DFT results

Task: estimate the r2SCAN result for MnN (space group I4/mmm).
Answer: unit cell volume (Z = 24) 488.2 Å³

Q: What does AM05 give for thortveitite (Sc2Si2O7)?
A: The cell volume V is 254.4 Å³, the number of formula units Z is 2 and the volume per atom is 11.56 Å³.

Task: estimate the r2SCAN result for TeO2 (space group Pbcn, orthorhombic).
Answer: unit cell volume 191.5 Å³ and number of formula units Z 4

Q: What does PBEsol give for PtNiGe2 (space group Pmn21, orthorhombic)?
A: The cell volume is 117.7 Å³ and the number of atoms in the cell is 8.